Task: estimate the r2SCAN+rVV10 result for a-B$_{0.69}$Ca$_{0.21}$Si$_{0.1}$O$_{x}$ (remark: a learned potential made the glass).
Answer: vibrational entropy S$_{vib}$ at 300 K 1.70 k_B per atom and E$_{ZPE}$ 115 meV per atom

Task: estimate the r2SCAN+rVV10 result for a-Si$_{0.657}$N$_{0.343}$:H (33 at.% H, 2.417 g/cc) (remark: a learned potential made the glass).
Answer: vibrational entropy S$_{vib}$ at 300 K 1.34 k_B per atom and E$_{ZPE}$ 137 meV per atom